Computed values

1. C₄₉-TiSi₂ deposited on Ga₂AsSb(001): r²SCAN with HSE06 band edges (remark: this method failed a lab check: a barrier's change between two contacts on one III–V crystal; this method failed a lab check: a barrier's change between two nitrides or other such compounds on Si or Ge) Ec − EF at the interface 0.144 eV, EF − Ev at the interface 0.267 eV
2. tetragonal Ti₂CrFeIr₂Al₂ [P4̄m2]: r2SCAN magnetization M 0.00 μ_B/atom